{"compound": "Ag2TeS3", "space_group": "No. 9", "method": "r²SCAN", "44 component of the elastic stiffness tensor in Voigt notation [GPa]": 11.8, "55 component of the elastic stiffness tensor in Voigt notation [GPa]": 9.2, "66 component of the elastic stiffness tensor in Voigt notation [GPa]": 16.0, "15 component of the elastic stiffness tensor in Voigt notation [GPa]": -2.2, "25 component of the elastic stiffness tensor in Voigt notation [GPa]": 5.1, "35 component of the elastic stiffness tensor in Voigt notation [GPa]": 9.4}